Calculated properties

TaPd6Cu [P4/mmm]; r2SCAN; magnitude of e²qQ/h at the Cu site: 3.71 MHz; highest NQR transition frequency for Cu: 1.85 MHz
InNiLa [Pnma]; r2SCAN; magnitude of e²qQ/h at the Ni site: 31.5 MHz; highest NQR transition frequency for Ni: 16.0 MHz; main component Vzz of the EFG tensor at In: -7.62 ×10²¹ V/m²; ηQ(In): 0.18; magnitude of e²qQ/h at the In site: 142 MHz; highest NQR transition frequency for In: 23.7 MHz
Zr3CrS6 [R-3]; r2SCAN; magnitude of e²qQ/h at the S site: 4.84 MHz; highest NQR transition frequency for S: 2.69 MHz
InK2Cl4F [P4/mmm]; r2SCAN+rVV10; magnitude of e²qQ/h at the In site: 103 MHz; highest NQR transition frequency for In: 17.1 MHz; main component Vzz of the EFG tensor at Cl: 9.84 ×10²¹ V/m²; ηQ(Cl): 0.08; magnitude of e²qQ/h at the Cl site: 19.4 MHz; highest NQR transition frequency for Cl: 9.73 MHz
MnGe6Se8 [R-3]; r2SCAN+rVV10; magnitude of e²qQ/h at the Ge site: 31.4 MHz; highest NQR transition frequency for Ge: 5.23 MHz
RuMgF6 [P-31c]; r2SCAN; magnitude of e²qQ/h at the Ru site: 279 MHz; highest NQR transition frequency for Ru: 83.8 MHz; main component Vzz of the EFG tensor at F: 14.9 ×10²¹ V/m²; ηQ(F): 0.22
Mn4Be3Ge3O12Se [P-43n]; r2SCAN+U; magnitude of e²qQ/h at the Mn site: 3.68 MHz; highest NQR transition frequency for Mn: 1.10 MHz; main component Vzz of the EFG tensor at Ge: 0.75 ×10²¹ V/m²; ηQ(Ge): 0.00; magnitude of e²qQ/h at the Ge site: 3.57 MHz; highest NQR transition frequency for Ge: 0.595 MHz
Ga3RuZr2 [P6_3/mmc]; r2SCAN; magnitude of e²qQ/h at the Ru site: 53.6 MHz; highest NQR transition frequency for Ru: 16.1 MHz; main component Vzz of the EFG tensor at Ga: -7.85 ×10²¹ V/m²; ηQ(Ga): 0.26; magnitude of e²qQ/h at the Ga site: 32.5 MHz; highest NQR transition frequency for Ga: 16.4 MHz
ThLiNS [P4/nmm]; r2SCAN; magnitude of e²qQ/h at the Th site: 2639 MHz; highest NQR transition frequency for Th: 792 MHz; main component Vzz of the EFG tensor at N: 0.69 ×10²¹ V/m²; ηQ(N): 0.00; magnitude of e²qQ/h at the N site: 0.342 MHz; highest NQR transition frequency for N: 0.256 MHz
Ga3Pd2Sr2 [C2/m]; r2SCAN; magnitude of e²qQ/h at the Pd site: 141 MHz; highest NQR transition frequency for Pd: 39.9 MHz
SnScCuTe3 [P2_1/m]; r2SCAN+rVV10; magnitude of e²qQ/h at the Sc site: 5.88 MHz; highest NQR transition frequency for Sc: 1.26 MHz; main component Vzz of the EFG tensor at Sn: -5.04 ×10²¹ V/m²; ηQ(Sn): 0.42
CaSrSi [P4/nmm]; r2SCAN; magnitude of e²qQ/h at the Ca site: 0.603 MHz; highest NQR transition frequency for Ca: 0.129 MHz; main component Vzz of the EFG tensor at Si: 0.125 ×10²¹ V/m²; ηQ(Si): 0.00
Ca3Mn(SO4)2(OH)6·3H2O [P6_3/mmc]; r2SCAN+U; magnitude of e²qQ/h at the Mn site: 1.27 MHz; highest NQR transition frequency for Mn: 0.380 MHz; main component Vzz of the EFG tensor at S: 0.025 ×10²¹ V/m²; ηQ(S): 0.00; magnitude of e²qQ/h at the S site: 0.042 MHz; highest NQR transition frequency for S: 0.021 MHz
NiPd2Au [R-3m]; r2SCAN; magnitude of e²qQ/h at the Pd site: 80.6 MHz; highest NQR transition frequency for Pd: 24.2 MHz
SrAl2Te4 [I4/m]; r2SCAN+rVV10; magnitude of e²qQ/h at the Al site: 0.650 MHz; highest NQR transition frequency for Al: 0.195 MHz; main component Vzz of the EFG tensor at Te: -22.8 ×10²¹ V/m²; ηQ(Te): 0.29
NaKRbAs [P-3m1]; r2SCAN+rVV10; magnitude of e²qQ/h at the K site: 1.21 MHz; highest NQR transition frequency for K: 0.603 MHz; main component Vzz of the EFG tensor at Na: 1.96 ×10²¹ V/m²; ηQ(Na): 0.00; magnitude of e²qQ/h at the Na site: 4.94 MHz; highest NQR transition frequency for Na: 2.47 MHz